K3Bi3Ti4V2O18 [P2] by HSE06, on the structure from r²SCAN, of the electrons alone, at long wavelengths -> optical index n 2.141, double refraction 0.064
phenacite (beryllium silicate) by HSEsol (remark: of the electrons alone, at long wavelengths) -> optical index n 1.65, double refraction 0.0151; vs lab value: refractive index 1.654 (phenacite, at 589 nm, single listed index), size of the birefringence 0.016 (phenakite, single crystal, at 589 nm)
beryllium telluride [F-43m] by r2SCAN meta-GGA -> optical index n 2.623; vs lab value: refractive index 2.65 (at 589 nm)
scheelite-type lithium gadolinium fluoride by HSE06+D3 (remark: of the electrons alone, at long wavelengths) -> optical index n 1.50, double refraction 0.0346
S2 Se12 Si7 [I-4] by HSE06, of the electrons alone, at long wavelengths -> optical index n 1.715, double refraction 0.188
strontium aluminum niobate [Fm-3m] by revPBE (remark: of the electrons alone, at long wavelengths) -> optical index n 2.14, double refraction 0.000
F6 Na2 O16 Si1 W4 Zn4 [P-1] by r²SCANh, of the electrons alone, at long wavelengths -> optical index n 1.883, double refraction 0.276
catangasite (CTGS) by DFT (PBE) (remark: of the electrons alone, at long wavelengths) -> optical index n 1.87, double refraction 0.0775
O8 Te3 Zr1 [Ia-3] by HSE06 hybrid DFT (remark: of the electrons alone, at long wavelengths) -> optical index n 1.99, double refraction 0.000
B2 Ba1 Cu1 O5 [C2] by B3LYP (remark: of the electrons alone, at long wavelengths) -> optical index n 1.71, double refraction 0.214
thenardite (sodium sulfate) by BLYP (remark: of the electrons alone, at long wavelengths) -> optical index n 1.49, double refraction 0.0150; vs lab value: refractive index 1.48 (thenardite, at 589 nm, mean index), size of the birefringence 0.015 (thenardite, single crystal, at 589 nm)
tetragonal scheelite bismuth vanadate, on the r2SCAN+rVV10 structure by r2SCAN meta-GGA (remark: of the electrons alone, at long wavelengths) -> optical index n 2.55, double refraction 0.202; vs lab value: BiVO4 (phase not stated): refractive index 2.45 (at 670 nm, mean index)
chalcopyrite ZnSiP2 [I-42d] by PBE+D3 (remark: of the electrons alone, at long wavelengths) -> optical index n 3.24, double refraction 0.0165; vs lab value: refractive index 3.06 (at 900 nm, in the basal plane, 300 K), size of the birefringence 0.007 (at 2066 nm, 300 K)